DFT (r2SCAN) predicts that Zr₄Mn₂In₅ [P2/m, no. 10] has a DOS at EF of 0.50 per eV per atom.

r2SCAN+rVV10 predicts that Sc3In3UTe8 [R-3m] has a DOS at EF of 0.24 per eV per atom.

DFT (r2SCAN) predicts that TmPt₂ [Fd3̄m, no. 227] has a DOS at EF of 0.56 per eV per atom.

DFT (r2SCAN) predicts that Gd₂Re₂Si₂B [C2/m, no. 12] has a DOS at EF of 0.49 per eV per atom.

DFT (r2SCAN) gives Ti₆Be₂₃ [Fm3̄m, no. 225] a DOS at EF of 0.29 per eV per atom.

DFT (r2SCAN) gives Sr₂Pd₃Cu [P6₃/mmc, no. 194] a DOS at EF of 0.36 per eV per atom.

DFT (r2SCAN) predicts that Sc₄Mo₂C₃S₃ [C2/c, no. 15] has a DOS at EF of 0.082 per eV per atom.

DFT (r2SCAN) predicts that WMo₂MnB₄ [Amm2, no. 38] has a DOS at EF of 0.37 per eV per atom.